Computed values

Calculations on tetragonal LaRh2Pd4 (I4/mmm, no. 139) with GGA-PBEsol yield a unit cell volume of 232.4 Å³, a number of atoms in the cell of 14 and a volume per atom of 16.60 Å³.

With r²SCANh, we obtain for tetragonal CaMg8Hg3Zn4S16 (I-4m2, no. 119) a unit cell volume of 1458 Å³, a number of formula units Z of 2 and a volume per atom of 22.78 Å³.